Calculated properties

orthorhombic La2Cu2Sn [Immm, #71] by PBEsol → cell volume V (10 atoms) 228.2 Å³
hexagonal Ti4AuAsN2 [P-6m2, #187] by r²SCAN → cell volume V (Z = 1) 104.7 Å³
tetragonal GaAl4As4Bi [I-4m2, #119] by GFN1-xTB (tight binding) → cell volume V (20 atoms) 497.2 Å³, volume per atom 24.86 Å³
tetragonal BaNi2As2 by SevenNet-l3i5 (machine-learned potential) → cell volume V 203.5 Å³, number of formula units Z 2, volume per atom 20.35 Å³
LiSrBi [P4/nmm] by r²SCAN → cell volume V (Z = 2) 176.3 Å³
cubic Tl2AgBiCl6 [Fm-3m, #225] by r²SCAN → cell volume V 1212 Å³, number of atoms in the cell 40
orthorhombic YC2 [Fmmm, #69] by r²SCAN → cell volume V (12 atoms) 167.1 Å³
tetragonal Fe3Pd12Al [P4/mmm, #123] by r²SCAN → cell volume V 230.6 Å³, number of formula units Z 1
rhombohedral LiNbF6 [R-3, #148] by r²SCAN → cell volume V (hexagonal axes, 24 atoms) 321.6 Å³
ScW2N5 [P21/c] by r²SCAN → cell volume V (32 atoms) 411.8 Å³, volume per atom 12.87 Å³
FePd [R-3m] by PBEsol → cell volume V (hexagonal axes, Z = 3) 80.10 Å³
orthorhombic In2GaP3 [Imm2, #44] by LDA → cell volume V 274.3 Å³, number of formula units Z 2
YLuZnIn [I-4m2] by r²SCAN → cell volume V (Z = 2) 189.9 Å³
CaLa2Zn2 [Cmcm] by r²SCAN → cell volume V 562.2 Å³, number of formula units Z 4
orthorhombic Mn5FeSi2 [Amm2, #38] by PBEsol (remark: doubtful: it relaxed to a cell whose proportions differ from the given one's by over 8%) → cell volume V (Z = 2) 174.6 Å³
vacancy-ordered double perovskite Rb2SnBr6 by r²SCAN → cell volume V (36 atoms) 1245 Å³